* orthorhombic GaK2NaP2 (Ibam): r2SCAN+rVV10 shifted to the HSE06 gap refractive index n (λ → ∞) 2.50, ε∞ 6.25, optical constant n at 589 nm 2.83, optical anisotropy Δn in the long-wavelength limit 0.146, optical birefringence at 589 nm 0.168, energy at which direct absorption first reaches 1 per micrometre 2.39 eV